Computed values

Crystal, Space group, Case, Functional, Remark, Result, observed
higher manganese silicide Mn4Si7, -, "+1.6% [001] uniaxial strain, lateral dimensions fixed", GGA-PBEsol, -, hole effective mass (harmonic mean over directions) 1.996 m_0; strain energy E_s 3.574 meV/atom; tension-positive uniaxial stress 6.052 GPa, -
AcHClI, R3m, -, r2SCAN+D3(BJ), -, hole effective mass (harmonic mean over directions) 1.750 m_0, -
HfSn2GeO8, C2/m, -, r²SCAN, -, "hole effective mass (harmonic mean over directions) 1.616 m_0; Hill shear modulus 109.1 GPa; aggregate Young's modulus Y (VRH) 281.0 GPa; Poisson's ratio ν_H in the Hill approximation 0.288; speed of sound (longitudinal, polycrystalline) 7.020 km s⁻¹", -
double perovskite tricalcium tungstate, -, +2.4% axial strain in the [100] direction, GGA-PBEsol, doubtful, hole effective mass (harmonic mean over directions) 3.695 m_0, -
Zn2SCl2, P-3m1, -, optB88-vdW, -, hole effective mass (harmonic mean over directions) 0.622 m_0; Hill shear modulus 18.43 GPa; aggregate Young's modulus Y (VRH) 48.20 GPa; C11 102.9 GPa; C12 36.93 GPa, -
BaPdTe, I4_1md, -, BEEF-vdW, -, hole effective mass (harmonic mean over directions) 0.226 m_0, -
brookite TiO2, Pbca, -, GGA-PBEsol, -, hole effective mass (harmonic mean over directions) 1.470 m_0, "TiO2 (anatase, I41/amd): hole mass 0.8 m_e"
Ca3In3Si2TaO14, P321, fixed Ca3Ga3Si2TaO14 cell, r²SCAN, doubtful, hole effective mass (harmonic mean over directions) 1.279 m_0, -
La6BiAsO12, R-3, -, r2SCAN+D3(BJ)-ATM, -, hole effective mass (harmonic mean over directions) 4.673 m_0; highest zone-center phonon frequency of the computed cell 502.5 cm⁻¹, -
BaSr3Sn2S8, C2, -, GGA-PBEsol, -, hole effective mass (harmonic mean over directions) 0.683 m_0; Hill shear modulus 16.18 GPa; aggregate Young's modulus Y (VRH) 41.24 GPa; highest zone-center phonon frequency of the computed cell 351.0 cm⁻¹; alloy formation enthalpy from the Ama2 parent compounds Sr2SnS4 and Ba2SnS4 2.467 meV/atom; Poisson's ratio ν_H in the Hill approximation 0.274, -
NaAgF2, Pmma, -, r²SCAN, -, hole effective mass (harmonic mean over directions) 2.039 m_0, -
SrCAs2, R-3m, -, r²SCAN, -, hole effective mass (harmonic mean over directions) 0.256 m_0, -